DFT results

Compound	Space group	Case	Theory	Remark	Result
NbBaTl2Cl8	No. 10	-	r2SCAN+rVV10	-	niobium electric field gradient (Vzz) 4.69 ×10²¹ V/m²; EFG asymmetry parameter η at the Nb site 0.10; size of the Nb NMR quadrupolar coupling CQ 36.3 MHz; Nb NQR frequency ν_NQR (highest line) 6.04 MHz
VCrSc2O6	No. 146	-	r2SCAN+U	-	TN 66 K; magnetic transition temperature (MFA) 92 K; Curie-Weiss temperature θCW 10 K; width of the magnon spectrum 33 meV; largest spin-wave velocity 4.4 km/s
ScMo2O6	P21/c	-	HSE06 hybrid DFT	-	electronic dielectric constant 7.69; wavenumber of the lowest optical phonon at the Γ point 133 cm⁻¹; highest zone-centre phonon wavenumber with the longitudinal-optical (LO) correction 822 cm⁻¹
CuAlGeS4	I-4	interstitial H	r2SCAN with HSE06 band edges	-	zero-phonon energy for hole capture at a centre of charge -1 1.73 eV; structural relaxation energy after a defect of charge -1 captures a hole 0.84 eV; vertical emission energy for radiative hole capture by the -1 state 0.89 eV; FWHM at room temperature of the luminescence from hole capture by a centre of charge -1 0.50 eV
SrBiO3(10-1)/cubic CdSe(110) interface	-	-	r2SCAN+rVV10	-	separation work 0.98 J/m2; shortest film–substrate distance 1.79 Å; interfacial dipole energy -0.50 eV
ordered ZnTe0.25Se0.75	No. 160	selenium-on-tellurium antisite defect (Se_Te), Δμ at the growth limit of lowest defect ΔHf	r2SCAN+rVV10 with HSE06 band edges	Its formation energy is below zero at every Fermi level, so either the crystal takes up this defect in bulk, or a competing phase that would limit it isn't listed	ΔEf(q = +1) with the Fermi energy at the VBM 0.39 eV; ΔEf(q = 0) with the Fermi energy at the VBM -0.19 eV
YbSr2S3	No. 164	-	r2SCAN+rVV10	-	mean Bader charge on strontium atoms 1.49 e; mean Bader charge on ytterbium atoms 1.57 e; mean Bader charge on sulfur atoms -1.52 e
TiAlN2(001) [rock salt (100)]/AuSn4(010) interface	-	-	r2SCAN+rVV10	-	separation work 1.57 J/m2; shortest film–substrate distance 2.50 Å; contact potential Vc -2.72 eV
AgRhP2O8	No. 12	+3% biaxial (001) strain at constant perpendicular cell length	r2SCAN meta-GGA	-	average distance from each atom to its closest neighbor 1.622 Å; minimum first-shell distance around O 1.504 Å; maximum distance from O to its first-shell neighbors 1.574 Å
Sn3Nb12As	No. 47	-	r2SCAN meta-GGA	-	resistivity–mean free path product along the worst axis 16.0 ×10⁻¹⁶ Ω m²
AlAgGeSe4	No. 82	free holes	HSE06 + spin-orbit coupling	-	Seebeck coefficient (1e+18 cm⁻³ doping, 600 K) 768 μV K⁻¹; Seebeck coefficient (1e+19 cm⁻³ doping, 600 K) 570 μV K⁻¹; Seebeck coefficient (1e+20 cm⁻³ doping, 600 K) 374 μV K⁻¹; Seebeck coefficient (1e+21 cm⁻³ doping, 600 K) 183 μV K⁻¹
Zn3CaO4	No. 8	lithium substitutional on zinc (Li_Zn), site 2a: 0.24 0 0.89	r2SCAN with HSE06 band edges	-	zero-phonon line for electron capture in charge state 0 2.10 eV; lattice relaxation energy for electron capture by the 0 charge state 0.63 eV; mean energy of the phonons coupled to electron capture by a center of charge 0 47 meV; lower limit of the Huang-Rhys parameter for electron capture at q = 0 13.4; classical barrier for electron capture by multiphonon emission at a center of charge 0 0.85 eV; peak emission energy Eem for electron capture at charge 0 (if radiative) 1.46 eV
SnNb4C2N	No. 187	-	r2SCAN meta-GGA	-	K0 214 GPa
DyO2H2Cl	No. 11	-	r2SCAN+rVV10	-	chlorine electric field gradient (Vzz) -4.27 ×10²¹ V/m²; EFG asymmetry parameter η at the Cl site 0.58; size of the Cl NMR quadrupolar coupling CQ 8.44 MHz; Cl NQR frequency ν_NQR (highest line) 4.45 MHz
Cd3SnTe4	I-42m	-	r2SCAN meta-GGA	-	mean atomic volume 37.9 Å³/atom
Bi2Sr2O5	No. 11	lead substitutional on bismuth (Pb_Bi), 2e (0.62, 0.25, 0.04)	HSE06 hybrid DFT	further charges may be stable	acceptor level (0/-) above Ev 1.12 eV; acceptor level (0/-) below Ec 2.09 eV
Au2AgCsSe2	No. 12	-	HSE06 hybrid DFT	-	minimum first-shell distance around Ag 2.529 Å; maximum distance from Ag to its first-shell neighbors 2.529 Å
Zn2Mg2Ba	No. 139	-	r2SCAN meta-GGA	-	imaginary part of the dielectric constant due to interband transitions at 0.5 eV 68; imaginary part of the dielectric constant due to interband transitions at 0.75 eV 31; imaginary part of the dielectric constant due to interband transitions at 1 eV 18; imaginary part of the dielectric constant due to interband transitions at 1.25 eV 13; imaginary part of the dielectric constant due to interband transitions at 1.5 eV 17; imaginary part of the dielectric constant due to interband transitions at 2 eV 14
4H-SiC	-	ruthenium hopping between interstitial positions, 2+ charge state	RPA+ on HSE06's orbitals	this method missed its lab check	migration energy barrier Em within the (0 0 1) plane 3.44 eV
RbSiHSe3	No. 12	-	r2SCAN+rVV10 shifted to the HSE06 gap	-	static index of refraction (electronic only) 2.24; electronic dielectric constant 5.02; RI at 589 nm 2.36; double refraction at long wavelengths 0.251; double refraction for 589 nm light 0.305; direct-transition absorption onset at α = 1 × 10⁴ cm⁻¹ 3.26 eV
La2Mn2O3S2	I4/mmm	on the lattice of La2Fe2O3S2	DFT (PBEsol)	without LO-TO splitting	maximum zone-center phonon frequency (no LO-TO splitting) 556 cm⁻¹
Lu4Ba3O9	No. 155	lanthanum substitutional on barium (La_Ba), site 3a: 0 0 0	r2SCAN with HSE06 band edges	The perfect crystal gains by a distortion that a defect or a carrier set off in another calculation, so it is probably unstable at 0 K, and these numbers are for the undistorted form	zero-phonon energy for hole capture at a centre of charge 0 4.19 eV; structural relaxation energy after a defect of charge 0 captures a hole 0.55 eV; mean phonon energy of the q → q + 1 hole-capture transition with q = 0 45 meV; HR factor S, lower limit (h⁺ capture, charge state 0) 12.4; classical activation energy for non-radiative capture of a hole by the defect with charge 0 6.01 eV; vertical emission energy for radiative hole capture by the 0 state 3.64 eV
Ba5As2OS	No. 36	-	HSE06 + spin-orbit coupling	-	Seebeck coefficient S of the undoped material at 600 K -96 μV K⁻¹; Seebeck coefficient S of the undoped material at 900 K -142 μV K⁻¹
MgB	No. 166	-	r2SCAN+rVV10	-	crystallographic density Dx 2.32 g/cm^3; E_compound − E_competing phases 14 meV atom⁻¹; crystal binding energy relative to isolated atoms 4.18 eV atom⁻¹; electronic density of states at the Fermi level N(EF) 0.23 per eV per atom
NaLiGe2Cl6	R3	-	r2SCAN+rVV10	-	density of states effective mass for electrons 5.2 m0; effective DOS Nc (T = 300 K) 3e+20 cm^-3; E_CB2 − E_CB1 0.00 eV; hole effective mass mh* 1.6 m0; hole density-of-states effective mass 1.5 m0; effective density of states at the valence band edge at room temperature 4.5e+19 cm^-3
PtPd4Ba	No. 65	-	r2SCAN meta-GGA	-	volume-specific absorption cross-section σ_abs/V of a small sphere in H₂O (400–700 nm) 17 μm²/μm³; volume-specific absorption cross-section σ_abs/V of a small sphere in H₂O (700–1350 nm) 5.0 μm²/μm³
Ga5CuO8	No. 216	-	r2SCAN meta-GGA	-	D(EF) 0.21 per eV per atom
LuMgSn2	P4/nmm	-	WC	-	density of states within about 0.2 eV of the Fermi energy 0.492 states/eV per atom
Ag2CuPt	No. 99	-	r2SCAN meta-GGA	-	imaginary part of the dielectric constant due to interband transitions at 0.5 eV 39; imaginary part of the dielectric constant due to interband transitions at 0.75 eV 29; imaginary part of the dielectric constant due to interband transitions at 1 eV 22; imaginary part of the dielectric constant due to interband transitions at 1.25 eV 19; imaginary part of the dielectric constant due to interband transitions at 1.5 eV 18; imaginary part of the dielectric constant due to interband transitions at 2 eV 16
(100)-oriented NpNaCO5 surface	No. 31	d_slab = 4.9 Å	HSE06 hybrid DFT	-	largest on-site spin moment 2.131 μB
Zn5Rh8B4	No. 65	-	r2SCAN + spin-orbit coupling	The undoped crystal's own electrons and holes change the coefficient by 10 μV/K or more up to 10²¹ per cm³ at 300 K, up to 10²¹ at 600 K and up to 10²¹ at 900 K, and the second set's often at heavier doping and lower temperature too. Those values hang on the overlap, and on giving electrons and holes the same relaxation time. r2SCAN can close a real gap	a-axis Seebeck coefficient αa (undoped, T = 300 K) -1 μV K⁻¹; a-axis Seebeck coefficient αa (undoped, T = 600 K) -2 μV K⁻¹; a-axis Seebeck coefficient αa (undoped, T = 900 K) -4 μV K⁻¹; intrinsic Seebeck coefficient along the b axis at room temperature 0 μV K⁻¹; intrinsic Seebeck coefficient along the b axis at 600 K -1 μV K⁻¹; intrinsic Seebeck coefficient along the b axis at 900 K -6 μV K⁻¹
ordered Sr0.5Ca0.5O2	No. 5	-	r2SCAN-L	-	mean atomic volume 13.9 Å³/atom